First-principles data

Formula & Symmetry & System & Functional & Remark & Surface energy γ [J m⁻²] \\
\hline
Cu2BeGeSe4 & I-42m & (001) surface, ending in half a plane of Cu over 2 Se & DFT (r2SCAN) & - & 0.48 \\
TlYNi$_{2}$O$_{7}$ (011) & Imma, #74 & spin-unpolarized & r2SCAN+U & may be polar & 1.30 \\